crystal & symmetry & theory & remark & result & measured \\
\hline
CsCl-type CsBr & Pm-3m & HSE06 & - & lattice constant a 4.360 Å; density 4.263 g/cm³; mean distance to the nearest neighbour 3.776 Å; shortest distance from Cs to its first shell of neighbours 3.776 Å; longest distance from Cs to its first shell of neighbours 3.776 Å & a = 4.296 Å (CsCl type), density 4.456 g/cm³ (CsCl structure) \\
amorphous Sn$_5$Ge$_{26}$Se$_{69}$ & - & r²SCAN with HSE06's shift & a learned potential made the glass & refractive index at 1550 nm 2.554 & - \\
SrAu2 & Imma & r2SCAN & - & mean phonon frequency (Sr) 103 cm-1; mean phonon frequency (Au) 70 cm-1 & - \\
Mg$_3$GeO & Pm-3m & MACE-MPA-0 (machine-learned potential) & - & longitudinal speed of sound in a polycrystal 6.402 km/s; transverse speed of sound in a polycrystal 3.672 km/s; elastic Debye temperature 486.3 K & - \\